{"compound": "Ge1 O8 Si3", "space_group": "C2", "method": "MACE-MPA-0 (machine-learned potential)", "cell volume V [Å³]": 376.9, "number of formula units Z": 2}